Crystal	Space group	Functional	Remark	Result
Ag₂POF₅	Imm2, no. 44	DFT-PBEsol	-	conventional cell volume 289.1 Å³; number of atoms in the cell 18; volume per atom 16.06 Å³
Y₂Th₂Cr₈Al₅GeC₆	Amm2, no. 38	DFT-r2SCAN	-	conventional cell volume (Z = 2) 688.8 Å³; volume per atom 14.35 Å³
Pt2Ge	P63/mmc	DFT-PBEsol	-	conventional cell volume (Z = 2) 91.80 Å³; volume per atom 15.30 Å³
Li₅SbO₅	C2/m, no. 12	DFT-r2SCAN	-	conventional cell volume 213.2 Å³; number of atoms in the cell 22; volume per atom 9.690 Å³
C18H14N2O2Te2	P21/c	rVV10	-	conventional cell volume (Z = 2) 805.4 Å³
MgPb2Sn2Te5	Imm2	DFT-r2SCAN	-	conventional cell volume (20 atoms) 646.0 Å³; volume per atom 32.30 Å³
argentic oxide (AgO)	P4₂/mmc, no. 131	DFT-PBEsol	-	conventional cell volume 57.02 Å³; number of formula units Z 2
CaSrSn2O6	Fm-3m	PW91	-	conventional cell volume (40 atoms) 546.7 Å³
Y₂TiMoCSi₂	Cm, no. 8	r2SCAN+rVV10	-	conventional cell volume (14 atoms) 248.7 Å³
MgI₂·8H₂O	Cmce, no. 64	r2SCAN+rVV10	-	conventional cell volume (Z = 4) 1240 Å³
vacancy-ordered double perovskite rubidium hexabromoplatinate(IV)	Fm3̄m, no. 225	DFT-PBE	-	conventional cell volume 1242 Å³; number of formula units Z 4
Mo-Rh-Ag compound Mo₆RhAg	Pm3̄, no. 200	DFT-PBEsol	-	conventional cell volume (Z = 1) 121.6 Å³
Ti-Ta-Al compound TiTaAl	P6₃/mmc, no. 194	mBEEF	-	conventional cell volume (Z = 2) 97.26 Å³; volume per atom 16.21 Å³
Sr-Ag compound Sr₂₀Ag₃₃	Cm, no. 8	r2SCAN+rVV10	-	conventional cell volume 2928 Å³; number of formula units Z 2
Ho4SiTe3	Cmmm	r2SCAN+rVV10	-	conventional cell volume 438.1 Å³; number of formula units Z 2
DyMn₂O₆ (dysprosium manganese oxide)	P3̄1m, no. 162	DFT-r2SCAN	not the ground state	conventional cell volume 99.68 Å³; number of formula units Z 1
NaNi₂TeO₆	R3, no. 146	r2SCAN+rVV10	-	conventional cell volume (hexagonal axes, Z = 3) 317.7 Å³; volume per atom 10.59 Å³
TaSi (tantalum silicide)	Pnma, no. 62	DFT (LDA)	-	conventional cell volume 118.2 Å³; number of formula units Z 4
Co₃NiGe₂Si₂	Pm, no. 6	PET-OMat-S (machine-learned potential)	-	conventional cell volume 101.0 Å³; number of formula units Z 1; volume per atom 12.62 Å³
TiAl	P-6m2	MACE-MPA-0 (machine-learned potential)	-	conventional cell volume (Z = 1) 32.95 Å³; volume per atom 16.47 Å³
VNi₃P₃ (vanadium nickel phosphide)	C2/m, no. 12	r2SCAN+rVV10	-	conventional cell volume 344.4 Å³; number of formula units Z 4
Ag3Cu3Ga2	Pmmm	DFT-PBEsol	-	conventional cell volume 114.2 Å³; number of atoms in the cell 8; volume per atom 14.28 Å³
KLaHf₂O₆ (potassium lanthanum hafnium oxide)	Amm2, no. 38	DFT-PBEsol	-	conventional cell volume 272.6 Å³; number of atoms in the cell 20
BaLaMgRuO6	Cm	DFT-r2SCAN	-	conventional cell volume 253.8 Å³; number of formula units Z 2
VRhAs	P4/nmm	DFT-r2SCAN	-	conventional cell volume 88.86 Å³; number of formula units Z 2
Ca2Cu3Ga4Si	P-4m2	DFT-r2SCAN	-	conventional cell volume (Z = 1) 174.5 Å³
Co₅SbTe₂	I4/mmm, no. 139	rVV10	-	conventional cell volume (16 atoms) 280.5 Å³
LuSF	R3̄m, no. 166	DFT-PBE	-	conventional cell volume (hexagonal axes, 18 atoms) 337.9 Å³
ordered Mg₀.₅Zn₀.₅O	P3m1, no. 156	DFT-PBEsol	-	conventional cell volume (4 atoms) 47.43 Å³
SnO2	P3221	DFT-PBE	-	conventional cell volume 164.9 Å³; number of formula units Z 3
ordered In₀.₂₅Ga₀.₅Al₀.₂₅P	I4̄, no. 82	DFT-PBEsol	-	conventional cell volume (16 atoms) 342.3 Å³; volume per atom 21.40 Å³
TiVC₂ (titanium vanadium carbide)	R3̄m, no. 166	DFT-r2SCAN	-	conventional cell volume (hexagonal axes) 113.9 Å³; number of formula units Z 3